First-principles data

When unstrained V2O3 (R-3c) is measured, the ordered moment is 1.2 μB (for V).
Q: What does vdW-DF-cx give for corundum V2O3 [#167] (-3% (10-10) biaxial strain)?
A: The near-Fermi-level density of states (DOS, window half-width ≈ 0.2 eV) is 0.419 states/eV per atom, the spin polarization ratio near the Fermi energy is 40.26 % and the maximum site-projected spin moment is 0.947 Bohr magnetons.

Task: estimate the the Boltzmann equation for a metal (r2SCAN, scaled by Ziman's formula, with PBEsol's spin-orbit correction) result for Cu3HfTe4 [P-43m].
Answer: phonon-limited resistivity at 77 K from the Ziman formula (r2SCAN, including any spin-orbit correction) 19.62 micro-ohm cm

Q: What does DFT-r2SCAN give for YIrZn2 [#62]?
A: The ε_2^inter(0.5 eV) is 68, the ε_2^inter(0.75 eV) is 37, the ε_2^inter(1 eV) is 27, the ε_2^inter(1.25 eV) is 24, the ε_2^inter(1.5 eV) is 23 and the ε_2^inter(2 eV) is 17.

Task: estimate the DD-RSH-CAM result for Sb(Te) in Ba2P2TeO9 [#2].
Answer: transition level (+/−) above E_v 3.25 eV and transition level (+/−) below E_c 3.83 eV

Task: estimate the DFT-r2SCAN result for MgNi3Si2 [#191].
Answer: Fermi-level density of states 0.55 per eV per atom

Q: What does DFT-r2SCAN give for Sr2ZnAl3 [#8]?
A: The Fermi-level density of states is 0.37 per eV per atom.

Q: What does DFT-r2SCAN give for CePd2Sn4 [#63]?
A: The magnetisation μ_0M is 0.080 T and the spin polarization at the Fermi level is 4 %.

Task: estimate the r2SCAN+rVV10 result for C12H20S6 [#88].
Answer: minimum carbon–hydrogen bond distance d_min 1.09 Å, nearest-neighbour C–C distance 1.53 Å and minimum carbon–sulfur bond distance d_min 1.82 Å

Task: estimate the DFT-r2SCAN result for BaMgRu2O8 [#147].
Answer: average QTAIM atomic volume of Ba 24.3 Å^3, average QTAIM atomic volume of Mg 4.6 Å^3, average QTAIM atomic volume of Ru 12.8 Å^3 and average QTAIM atomic volume of O 16.5 Å^3

Task: estimate the DFT-r2SCAN result for Ni3SnSe2S2 [#5].
Answer: elastic modulus c46 0.6 GPa

Q: What does DFT-r2SCAN give for Sc2FeB6 [#55]?
A: The lightness in the CIE L*a*b* color space is 75, the CIELAB a* (+ red, − green) is -1, the b* value is 1 and the chroma in the CIE L*a*b* colour space is 2.

Task: estimate the DFT-HSE06 result for the (100) surface of Ga2BN2P [Imm2] (8.0 Å film).
Answer: mean nearest-neighbor separation 1.738 Å, extent of the slab's atomic coordinates along the surface normal 7.031 Å and shortest interatomic contact 1.441 Å